hexagonal BaPd2Al3 in No. 191 / BLYP (remark: doubtful: it relaxed to a cell whose proportions differ from the given one's by over 8%) / unit cell volume: 129.9 Å³ / number of formula units Z: 1
orthorhombic YNiC2 in No. 38 / r2SCAN0 / unit cell volume (Z = 2): 95.68 Å³
orthorhombic Mg3Ni2Ge2 in No. 57 / r2SCAN / cell volume V (Z = 4): 451.1 Å³
Y3N2 in R-3m / r2SCAN / cell volume V (hexagonal axes): 277.7 Å³ / number of atoms in the cell: 15
trigonal CdZn3S2Se2 in No. 156 / PET-OMAD-S (machine-learned potential) / unit-cell volume: 176.6 Å³ / number of formula units Z: 1 / volume per atom: 22.07 Å³
monoclinic ordered In0.75Ga0.25N in No. 6 / rev-vdW-DF2 / unit cell volume: 120.0 Å³ / number of atoms in the cell: 8
Ga4PAs3 in Cm / PBE+D3(BJ) / volume of the conventional unit cell: 354.7 Å³ / number of formula units Z: 2
monoclinic SrZnIn in No. 12 / PBEsol / cell volume: 307.0 Å³ / number of atoms in the cell: 12
trigonal BaHfP2O8 in No. 164 / PBEsol / unit-cell volume: 178.6 Å³ / number of formula units Z: 1
tetragonal SnPb2Ge3 in No. 119 / PBE / unit cell volume: 390.2 Å³ / number of formula units Z: 2
Sc3Co in Cmcm / r2SCAN / unit cell volume (Z = 4): 329.1 Å³
rhombohedral Ti2Co3Ga in No. 166 / PBEsol / conventional cell volume (hexagonal axes, 18 atoms): 225.3 Å³ / volume per atom: 12.51 Å³
hexagonal Na2O2 in No. 189 / PET-MAD (a learned potential that was trained on r2SCAN), at its own relaxed structure and not DFT's / cell volume (12 atoms): 145.2 Å³
rhombohedral ordered In0.4Ga0.6N in No. 160 / PBEsol / unit cell volume (hexagonal axes): 389.5 Å³ / number of atoms in the cell: 30
monoclinic Y3IrC4 in No. 12 / r2SCAN / volume of the conventional unit cell: 247.0 Å³ / number of formula units Z: 2
orthorhombic MgV2O2(BO3) in No. 55 / r2SCAN+U / unit-cell volume: 348.1 Å³ / number of formula units Z: 4 / volume per atom: 9.670 Å³
tetragonal TiSiO4 in No. 119 / PBEsol / cell volume V: 246.9 Å³ / number of formula units Z: 2 / volume per atom: 20.57 Å³
Y3CuSi2 in Pnma / r2SCAN / unit-cell volume (Z = 4): 536.2 Å³
monoclinic CsKNa3H5 in No. 8 / r2SCAN / volume of the unit cell: 402.1 Å³ / number of formula units Z: 2 / volume per atom: 20.11 Å³
tetragonal K2MgCdBi2 in No. 115 / PET-OMAD-S (machine-learned potential) / volume of the unit cell: 196.4 Å³ / number of formula units Z: 1
monoclinic Ca5GeBr12 in No. 12 / r2SCAN+rVV10 / unit-cell volume (Z = 2): 1140 Å³
pyrite-type PdSe2 / PET-OMat-S (machine-learned potential) / cell volume: 247.8 Å³ / number of atoms in the cell: 12
cubic SrPtSi in No. 198 / PET-MAD-S 1.6 (machine-learned potential) / conventional cell volume: 276.6 Å³ / number of atoms in the cell: 12
V2WFe4Ga in Pmmm / r2SCAN (remark: doubtful) / conventional cell volume (8 atoms): 103.8 Å³ / volume per atom: 12.98 Å³